First-principles data

Sb3TeCl7 [Cm] | r²SCAN+rVV10 | unit cell volume 711.0 Å³ | number of formula units Z 2
NiCo8Ru2 [C2/m] | PBEsol | unit cell volume 239.4 Å³ | number of formula units Z 2